Simulation summary

- CrPd12Sb3 in P4/mmm, 121Sb Mössbauer spectrum: r2SCAN average Mössbauer isomer shift (IS) referenced to InSb 0.57 mm/s
- tetragonal Sm9Sb5O5 in P4/n, No. 85, 121Sb Mössbauer spectroscopy: r2SCAN average Mössbauer isomer shift (IS) referenced to InSb 1.54 mm/s
- tetragonal LaSnSb2 in P4/nmm, No. 129, 121Sb Mössbauer spectroscopy: r²SCAN+rVV10 average Mössbauer isomer shift (IS) referenced to InSb -0.97 mm/s
- orthorhombic Sc7C2Sb3 in Cmmm, No. 65, 121Sb Mössbauer spectroscopy: r2SCAN average Mössbauer isomer shift (IS) referenced to InSb 1.52 mm/s
- monoclinic Ba3Sb2S7 in C2/c, No. 15, 121Sb Mössbauer spectroscopy: r²SCAN+rVV10 average Mössbauer isomer shift (IS) referenced to InSb -3.56 mm/s
- tetragonal LaCoSb2 in I4/mmm, No. 139, 121Sb Mössbauer spectroscopy: r2SCAN average Mössbauer isomer shift (IS) referenced to InSb 0.15 mm/s
- monoclinic AuSb3S in P21/m, No. 11, 121Sb Mössbauer spectroscopy: r²SCAN+rVV10 average Mössbauer isomer shift (IS) referenced to InSb -3.17 mm/s
- CdSb6S8I4 in P-1, 121Sb Mössbauer spectrum: r²SCAN+rVV10 average Mössbauer isomer shift (IS) referenced to InSb -5.83 mm/s
- tetragonal Ca2Ni4SnSb3 in P-4m2, No. 115, 121Sb Mössbauer spectroscopy: r2SCAN average Mössbauer isomer shift (IS) referenced to InSb 1.72 mm/s
- triclinic SbO(SO4) in P-1, No. 2, 121Sb Mössbauer spectroscopy: r2SCAN average Mössbauer isomer shift (IS) referenced to InSb -3.19 mm/s
- tetragonal NbNi12Sb3 in P4/mmm, No. 123, 121Sb Mössbauer spectroscopy: r2SCAN average Mössbauer isomer shift (IS) referenced to InSb 3.18 mm/s